First-principles data

| Formula | Space group | Case | Theory | Remark | Result |
|---|---|---|---|---|---|
| ScZr2Ga6 | P6/mmm, hexagonal | - | LAK | - | DOS within ~0.2 eV of EF 0.330 states/eV per atom |
| Pb2TeSe4S2 | C2, monoclinic | - | LDA | doubtful: it includes the strain energy of another functional's geometry | formation energy from the elements -0.12 eV/atom |
| Mn2AlB2 MAB phase | Cmmm, orthorhombic | - | GGA-PBEsol | without LO-TO splitting | highest-frequency Γ mode without LO–TO splitting 924 cm⁻¹ |
| Ca2AlGe | Amm2, orthorhombic | - | r²SCAN | - | ε2^inter(3 eV) 12; ε2^inter(5 eV) 6.1 |
| VO | Pmmn, orthorhombic | double counting: following, kelvin: 600 | r2SCAN+DMFT at 600 K | - | spectral weight on magnetic ions normalised to the total at the poorer edge of the DMFT energy gap, assigned 0 if there is no gap or a broad band sets it 92 % |
| Ag5Se2Cl | C2/m, monoclinic | - | HSE | - | formation energy from the elements -0.25 eV/atom |
| Ir5Pt | P4/mmm, tetragonal | (110) surface plane, 3.8 Å slab | PET-OMAD-S (machine-learned potential) | - | specific surface energy 2.85 J m⁻² |
| YPO4 (100) (zircon type)/Pd (111) interface | - | - | r2SCAN+rVV10 | - | vertical distance across the interface 2.11 Å |
| MnFeRhGe | F-43m, cubic | -2.4% (111) biaxial strain | PBEsol+DMFT | - | largest local d moment surviving at long times in the paramagnet 3.380 μ_B; maximum short-time (τ = 0) d-shell moment 3.572 μ_B |
| SrAg2GeSeS3 | P1, triclinic | - | r2SCAN shifted to the HSE06 gap | - | n∞ 2.48; electronic part of the relative permittivity (εel) 6.18; real part of the complex refractive index at 589 nm 2.67; double refraction at long wavelengths 0.184; Δn(589 nm) 0.255; photon energy at which the direct absorption coefficient reaches 1 μm⁻¹ 2.62 eV |
| Sn2MoO4 | P2_1/c, monoclinic | - | r2SCAN+rVV10 | - | formation energy from the elements -1.72 eV/atom |
| Hf6MoAl | I4/mmm, tetragonal | - | r²SCAN | - | density of states at the Fermi level 0.75 per eV per atom |